Simulation summary

Sc2MnAlBi [P1]
functional: r2SCAN+rVV10
cell volume (Z = 16): 1731 Å³
volume per atom: 21.64 Å³

Rh6ZnIn5 [Cmmm, orthorhombic]
functional: r2SCAN
cell volume: 382.3 Å³
number of atoms in the cell: 24

Rb3Mo7S14F3 [P-6, hexagonal]
functional: r2SCAN+rVV10
cell volume: 572.7 Å³
number of formula units Z: 1

Au2AgNiIn2 [C2, monoclinic]
functional: MACE-MPA-0 (machine-learned potential)
cell volume: 227.4 Å³
number of formula units Z: 2

Rb2Ag2HfS4 [C222, orthorhombic]
functional: r2SCAN+rVV10
cell volume: 482.6 Å³
number of atoms in the cell: 18

PdSiS [Pca2_1, orthorhombic]
functional: BEEF-vdW
cell volume: 204.4 Å³
number of atoms in the cell: 12
volume per atom: 17.03 Å³

HfTiZn2 [Fm-3m, cubic]
functional: WC
cell volume: 257.7 Å³
number of atoms in the cell: 16

Zr5TiO2 [C2, monoclinic]
functional: r2SCAN
cell volume: 276.0 Å³
number of atoms in the cell: 16
volume per atom: 17.25 Å³

La2S2Te [Immm, orthorhombic]
functional: PET-OMAD-S (machine-learned potential)
cell volume (10 atoms): 352.8 Å³

K2CaCeTe4 [P2/m]
functional: r2SCAN+rVV10
cell volume (Z = 1): 289.7 Å³

YPdScSe3 [Cmcm, orthorhombic]
functional: r2SCAN
cell volume: 505.2 Å³
number of atoms in the cell: 24
volume per atom: 21.05 Å³

YSnGe [Cmcm]
functional: MACE-MPA-0 (machine-learned potential)
cell volume: 288.5 Å³
number of atoms in the cell: 12
volume per atom: 24.04 Å³

ZnSiO3 ilmenite
functional: PET-MAD-S 1.6 (machine-learned potential)
cell volume (hexagonal axes, Z = 6): 268.5 Å³

NbCo3Al2 [P4/mmm, tetragonal]
functional: PBEsol
cell volume: 72.23 Å³
number of atoms in the cell: 6

GaSeF [P6_3mc, hexagonal]
functional: HSE12
cell volume: 94.60 Å³
number of formula units Z: 2

LuY2Cu [P4/mmm, tetragonal]
functional: LDA
cell volume: 94.41 Å³
number of atoms in the cell: 4

Nb3Co2Rh [Cm, monoclinic]
functional: optPBE-vdW
cell volume (24 atoms): 356.3 Å³

AlP [P6cc, hexagonal]
functional: r2SCAN
cell volume (24 atoms): 606.2 Å³
volume per atom: 25.26 Å³

Hg2AsCl [P3m1, trigonal]
functional: PET-MAD-S 1.6 (machine-learned potential)
cell volume (4 atoms): 121.9 Å³

Li3Ho2ErSe6 [C2/m]
functional: r2SCAN
cell volume (Z = 2): 546.7 Å³
volume per atom: 22.78 Å³

211 MAX phase Ti2AlC
functional: PBE+D3
cell volume: 107.8 Å³
number of formula units Z: 2

Mg3LaZr2 [P4/mmm]
functional: BEEF-vdW
cell volume (6 atoms): 148.1 Å³

Sr2Mn2OTe2F2 [I4/mmm, tetragonal]
functional: r2SCAN+rVV10
cell volume: 357.3 Å³
number of atoms in the cell: 18

BaAl2B2O7 [Pmn21]
functional: HSE06
cell volume (24 atoms): 264.5 Å³